formula & symmetry & functional & result \\
\hline
Fe3Zn & #65 & r²SCAN & volume 12.2 Å³/atom \\
Fr2Cr3Se6 & #12 & r2SCAN+rVV10 & plasma frequency 1.45 eV; rms electron group velocity at E_F 2.63 ×10⁵ m/s; ρλ 63.7 ×10⁻¹⁶ Ω m²; smallest principal plasma frequency 0.64 eV; largest intraband plasma frequency 1.73 eV; electrical resistivity times electron mean free path (ρ·λ) for transport along the best axis 45.9 ×10⁻¹⁶ Ω m² \\